{"compound": "WMoSe4", "space_group": "Pmma", "method": "PBE+D3(BJ)", "cell volume V [Å³]": 237.8, "number of atoms in the cell": 12}
{"compound": "BaAg3Al5", "space_group": "Cmcm", "method": "r2SCAN meta-GGA", "volume of the unit cell [Å³]": 752.0, "number of atoms in the cell": 36}